Calculated properties

Compound  Space group  Case  Theory  Result
cubic intermetallic VFe$_{4}$Au  F$\bar{4}$3m, cubic  -  r²SCAN with spin–orbit coupling  local orbital moment on V for spin quantisation along the a axis -0.017 Bohr magnetons; local orbital moment on Fe for spin quantisation along the a axis 0.032 Bohr magnetons; local orbital moment on Au for spin quantisation along the a axis 0.040 Bohr magnetons
cubic ReTeS  F$\bar{4}$3m, cubic  -  HSE06 with spin–orbit coupling  undoped Seebeck coefficient α at 300 K (scattering rate ∝ DOS) 422 uV/K; undoped Seebeck coefficient α at 600 K (scattering rate ∝ DOS) 337 uV/K; undoped Seebeck coefficient α at 900 K (scattering rate ∝ DOS) 274 uV/K
rhombohedral intermetallic La$_{2}$Rh$_{3}$Ni  R$\bar{3}$m, rhombohedral  -  PBEsol+DMFT  largest screened d-shell local moment in the paramagnetic phase 0.116 Bohr magnetons; maximum short-time (τ = 0) d-shell moment 1.224 Bohr magnetons; mass enhancement factor 1.283
Ba2ZnGe  P21/m  -  r2SCAN  average Bader volume of Ba 33.3 Å^3; average Bader volume of Zn 32.1 Å^3; average Bader volume of Ge 40.6 Å^3
trigonal Mo(PO$_{4}$)$_{2}$  P$\bar{3}$m1, trigonal  -  r²SCAN+rVV10 shifted to the HSE06 gap  calculated excess of the optical onset over the energy gap 0.01 eV; absorption threshold for vertical transitions at α = 10 μm⁻¹ 2.55 eV; coefficient of direct absorption for 589 nm light 0.00 per μm; ideal solar cell efficiency for a 0.5 μm thick absorber with direct absorption only 17.2 %
rhombohedral nickel cobalt oxide (NiCoO$_{3}$)  R3, rhombohedral  -  r²SCANh  ΔE$_{f}$ -1.3 eV per atom
Fe3N2  R-3c  spins 120° order  r2SCAN  density of electronic states g(E) within roughly 0.2 eV on either side of the Fermi level 0.362 states/eV per atom; largest local magnetic moment (spin contribution) 2.780 Bohr magnetons
tetragonal intermetallic CaMg$_{3}$Ag$_{4}$  P4/mmm, tetragonal  -  r2SCAN  single-crystal elastic constant C11 106 GPa; single-crystal elastic constant C12 21.9 GPa; single-crystal elastic constant C13 47.6 GPa; single-crystal elastic constant C33 81.9 GPa; single-crystal elastic constant C44 32.6 GPa; single-crystal elastic constant C66 12.7 GPa
cubic scandium magnesium chromium hydride (ScMgCrH$_{6}$)  F$\bar{4}$3m, cubic  -  r2SCAN  ρ$_{calc}$ 3.01 g/cm3; E$_{hull}$ (compound itself excluded from the hull) 46 meV per atom; cohesive energy 2.90 eV per atom; density of states at the Fermi level 0.06 per eV per atom
orthorhombic intermetallic Y$_{2}$PdCuGa$_{4}$  Amm2, orthorhombic  -  r2SCAN  free-carrier plasma frequency 3.32 eV; rms Fermi velocity ⟨v_F²⟩^(1/2) 5.28 ×10⁵ m/s; electrical resistivity times electron MFP 26.1 ×10⁻¹⁶ Ω m²; ħω_p,min 2.72 eV; maximum plasma frequency 3.64 eV; resistivity–mean free path product along the best axis 21.8 ×10⁻¹⁶ Ω m²
tetragonal copper aluminum telluride (CuAlTe$_{2}$)  P4$_{2}$/m, tetragonal  -  PBEsol  directionally averaged hole effective mass (harmonic mean) 0.604 m0; polycrystalline shear modulus in the Voigt-Reuss-Hill approximation 4.55 GPa; Hill-averaged Young's modulus 12.03 GPa; elastic modulus C$_{11}$ 18.67 GPa; elastic modulus C$_{12}$ 14.67 GPa
monoclinic YAg(CO$_{3}$)$_{2}$  C2/c, monoclinic  -  r2SCAN  ΔE$_{f}$ -1.9 eV per atom